| Crystal | Symmetry | Method | ε_2^inter(0.5 eV) | ε_2^inter(0.75 eV) | ε_2^inter(1 eV) | ε_2^inter(1.25 eV) | ε_2^inter(1.5 eV) | ε_2^inter(2 eV) |
|---|---|---|---|---|---|---|---|---|
| CaBi2Cu2O4Te2 | I4/mmm | r2SCAN+rVV10 | 11 | 21 | 11 | 4.7 | 2.4 | 1.5 |